compound	symmetry	functional	result
InAlSnCl6	Pna21	r²SCAN	volume of the conventional unit cell 1097 Å³; number of formula units Z 4
BeMg3Hg3S7	R3m	LDA	volume of the conventional unit cell (hexagonal axes) 923.8 Å³; number of atoms in the cell 42; volume per atom 21.99 Å³